According to r²SCAN+rVV10, NaV2Mo2O8(AsO4) in P-1 has a total moment μ$_{tot}$ of 0.00 μB per formula unit.
According to DFT-HSE06, HgO in Pnma has a total moment μ$_{tot}$ of 0.00 μB per formula unit.
At the DFT-r2SCAN level, W$_{3}$CoB$_{3}$ in No. 63 shows a total moment μ$_{tot}$ of 0.00 μB per formula unit.
According to r²SCAN+rVV10, cubic ZrOS has a total moment μ$_{tot}$ of 0.00 μB per formula unit.
At the r²SCAN+rVV10 level, Hg$_{3}$SbO$_{2}$F$_{6}$ in No. 166 shows a total moment μ$_{tot}$ of 0.00 μB per formula unit.
According to r²SCAN+U, CdFeSn(PO4)3 in R3c has a total moment μ$_{tot}$ of 0.00 μB per formula unit.
At the DFT-r2SCAN level, Re$_{2}$GeSi in No. 187 shows a total moment μ$_{tot}$ of 0.00 μB per formula unit.
At the DFT-PBEsol level, V$_{6}$GaSi in No. 200 shows a total moment μ$_{tot}$ of 0.00 μB per formula unit.
According to DFT-r2SCAN, CaFe$_{4}$Au$_{3}$O$_{12}$ in No. 204 has a total moment μ$_{tot}$ of 0.00 μB per formula unit.
According to PBE+U, MnB$_{2}$O$_{4}$ in No. 15 has a total moment μ$_{tot}$ of 0.00 μB per formula unit.
At the r²SCAN+U level, LaFe2AmO6 in Pmn21 shows a total moment μ$_{tot}$ of 6.0 μB per formula unit.
According to DFT-r2SCAN, LiLa$_{2}$TaO$_{6}$ in No. 12 has a total moment μ$_{tot}$ of 0.00 μB per formula unit.